Within HSE06+D3, Bi2Se2Te (space group Cm) is found to have a unit-cell volume of 307.3 Å³ and a number of formula units Z of 2.
Within MACE-MPA-0 (machine-learned potential), silver aluminate (AgAlO2) (space group P6_3/mmc) is found to have a unit-cell volume of 92.15 Å³, a number of atoms in the cell of 8 and a volume per atom of 11.52 Å³.
layered perovskite Sr2RuO4 (space group I4/mmm) was studied in SevenNet-l3i5 (machine-learned potential), where its unit-cell volume equals 197.2 Å³ and its number of atoms in the cell equals 14.
InGeTe3 (space group R-3) was studied in r²SCAN, where its unit-cell volume (hexagonal axes, 30 atoms) equals 1003 Å³ and its volume per atom equals 33.44 Å³.
NNb6O (space group R-3) was studied in r²SCAN, where its unit-cell volume (hexagonal axes, 24 atoms) equals 357.4 Å³.
Within PBEsol, Mg3CdS4 (space group C2/m) (remark: doubtful: it relaxed to a cell whose proportions differ from the given one's by over 8%) is found to have a unit-cell volume of 288.3 Å³ and a number of formula units Z of 2.
Within SevenNet-l3i5+D3(BJ) (machine-learned potential), AlGaN2 (space group P3m1) is found to have a unit-cell volume of 43.74 Å³ and a number of formula units Z of 1.
Mo3WPt8 (space group Immm) was studied in EAM (force field), where its unit-cell volume equals 389.6 Å³ and its number of formula units Z equals 2.
BiLaSe (space group P4/nmm) was studied in r2SCAN+rVV10, where its unit-cell volume (6 atoms) equals 175.8 Å³.
Within r²SCAN, InSSc3 (space group Pm-3m) is found to have a unit-cell volume of 110.9 Å³ and a number of atoms in the cell of 5.
GeSiTe3 (space group P2_1/c) was studied in r2SCAN+rVV10, where its unit-cell volume equals 656.6 Å³ and its number of atoms in the cell equals 20.
Within rigid-ion Morse (force field), MgO2Zn (space group P3m1) is found to have a unit-cell volume of 47.37 Å³ and a number of formula units Z of 1.
Within r²SCAN, BCo7Pd2 (space group Cmcm) is found to have a unit-cell volume (40 atoms) of 452.0 Å³.
Within r²SCAN, ordered Cs0.5Rb0.5N3 (space group P4/m) is found to have a unit-cell volume of 162.1 Å³ and a number of atoms in the cell of 8.
Within HSE06, C2N4Sn (space group Pn-3m) is found to have a unit-cell volume (Z = 2) of 384.9 Å³.
Within r2SCAN+rVV10, C14H18N12NiO8 (space group P-1) is found to have a unit-cell volume (Z = 1) of 503.5 Å³ and a volume per atom of 9.500 Å³.
Within PBEsol, aluminum tantalate (AlTaO4) (space group P2_1) is found to have a unit-cell volume (12 atoms) of 117.7 Å³.
Within vdW-DF3-opt2, hafnium pentatelluride (HfTe5) (space group Cmcm) is found to have a unit-cell volume of 792.5 Å³ and a number of formula units Z of 4.
PtTl2 (space group I4/mcm) was studied in r²SCAN, where its unit-cell volume equals 271.1 Å³ and its number of atoms in the cell equals 12.
Within PBEsol, BaHgSiSr (space group F-43m) is found to have a unit-cell volume (16 atoms) of 489.3 Å³.
Within GFN1-xTB (tight binding), ZrSi5N8 (space group R-3m) is found to have a unit-cell volume (hexagonal axes, Z = 3) of 398.3 Å³.
Ni4AlSi (space group C2/m) was studied in r²SCAN, where its unit-cell volume (12 atoms) equals 131.2 Å³ and its volume per atom equals 10.93 Å³.
Within r²SCAN, germanium (Ge) (space group I4/mmm) is found to have a unit-cell volume (8 atoms) of 193.6 Å³.
Cu2MgSiSe4 (space group Pmn21) was studied in r2SCANh, where its unit-cell volume equals 351.4 Å³, its number of formula units Z equals 2 and its volume per atom equals 21.96 Å³.